We ran r2SCAN+rVV10 on monoclinic InSbSe₄ (space group P2/m) and found that its average atomic basin volume of indium from Bader analysis is 16.4 Å^3, its average atomic basin volume of antimony from Bader analysis is 18.3 Å^3 and its average atomic basin volume of selenium from Bader analysis is 30.3 Å^3.
When monoclinic Sc₆Te₂S (space group C2/m) is calculated with r2SCAN meta-GGA, the average atomic basin volume of scandium from Bader analysis is 16.8 Å^3, the average atomic basin volume of tellurium from Bader analysis is 36.4 Å^3 and the average atomic basin volume of sulfur from Bader analysis is 25.0 Å^3.